First-principles data

Ge₂ON₂ (space group No. 44) | HSE06 | calculated smallest direct gap 4.72 eV
t-ZrO₂ (101) with a GaS (0001) overlayer | r2SCAN+rVV10 with HSE06 band edges | VBO (GaS − ZrO₂) 1.55 eV | CBO (GaS − ZrO₂) -1.87 eV
HfV₂C₂ (space group No. 71) | HSE06 (remark: without LO-TO splitting) | maximum zone-center phonon frequency (no LO-TO splitting) 710 1/cm
P4/nmm LaSF(001) on Pm-3m KZnF3(100) | r2SCAN+rVV10 | ideal work of separation (W_sep) 0.90 J/m² | shortest interatomic distance across the interface 2.39 Å | interfacial dipole 0.47 eV
Ca₅Bi₂Sb₂ (space group No. 64) | r2SCAN+rVV10 | modulus of rigidity 19 GPa | elastic modulus 50 GPa
KTbP4O12 (space group P21) | r²SCAN | b-axis hole effective mass 2.8 mₑ | hole effective mass along a direction 16° from [101̄] 6.5 mₑ | hole effective mass along a direction 21° from [101] 25 mₑ
Y₄CBiSb (space group No. 63) | r2SCAN+rVV10 | Y-4d N(EF) per eV per Y atom 1.10 | C-2p N(EF) per eV per C atom 0.13 | Bi-6s N(EF) per eV per Bi atom 0.010 | Bi-6p N(EF) per eV per Bi atom 0.085 | Sb-5s N(EF) per eV per Sb atom 0.010 | Sb-5p N(EF) per eV per Sb atom 0.086
Ca3Al2As4 (space group C2/c), Li on Ca's site, site 8f at 0.12 0.37 0.98 | HSE06 | acceptor level (0/-) above Ev 0.01 eV | acceptor level (0/-) below Ec 1.72 eV
NaLi₃MnN₃ (space group No. 148) | r²SCAN | plasma energy ħω_p 0.78 eV | rms Fermi velocity ⟨v_F²⟩^(1/2) 0.97 ×10⁵ m/s | figure of merit ρ0λ 83.9 ×10⁻¹⁶ Ω m² | smallest principal plasma frequency 0.63 eV | maximum Drude plasma frequency 1.01 eV | ρλ product along the best axis 52.2 ×10⁻¹⁶ Ω m²
MgAg₂Au₂ (space group No. 12) | r²SCAN | Re(ε) at 633 nm -17 | imaginary part of the dielectric function at 633 nm 5.8
Y₃TaO₇ (space group No. 20) | r²SCAN | average on-site harmonic force constant for yttrium 215 N/m | average on-site harmonic force constant for tantalum 505 N/m | average on-site harmonic force constant for oxygen 199 N/m
YLu₂Sc₃Pd₆ (space group No. 71), ε_[001] = +1%, uniaxial | r²SCAN | near-Fermi-level density of states (DOS, window half-width ≈ 0.4 eV) 0.600 states/eV per atom | strain-induced change in total energy 0.614 meV/atom | applied uniaxial stress (σ > 0 for tension) 0.992 GPa